formula; symmetry; theory; remark; result
IrSc3O7; C2221; r²SCAN; has imaginary modes; "most negative phonon frequency -204 cm-1; frequency of the highest phonon mode 849 cm-1"
Ba2CaWO6; Fm-3m; r²SCAN; has imaginary modes; "most negative phonon frequency -76 cm-1; frequency of the highest phonon mode 840 cm-1"
La2SrF8; Cm; r²SCAN; has imaginary modes; "most negative phonon frequency -26 cm-1; frequency of the highest phonon mode 456 cm-1; highest longitudinal-optic mode frequency at the Brillouin zone centre 456 cm-1"
VNb3O8; Cm; r²SCAN+U; has imaginary modes; most negative phonon frequency -175 cm-1
BaSnS2O8; P-3; r²SCAN; has imaginary modes; "most negative phonon frequency -58 cm-1; frequency of the highest phonon mode 1174 cm-1; highest longitudinal-optic mode frequency at the Brillouin zone centre 1170 cm-1"
SrCu2Te2; P-3m1; r²SCAN+rVV10; has imaginary modes; "most negative phonon frequency -23 cm-1; frequency of the highest phonon mode 180 cm-1; highest longitudinal-optic mode frequency at the Brillouin zone centre 173 cm-1"
Cu2O2F; C2/c; r²SCAN; has imaginary modes; most negative phonon frequency -344 cm-1
Zn3Sr2F10; C2/m; r²SCAN; has imaginary modes; "most negative phonon frequency -110 cm-1; frequency of the highest phonon mode 536 cm-1; highest longitudinal-optic mode frequency at the Brillouin zone centre 536 cm-1"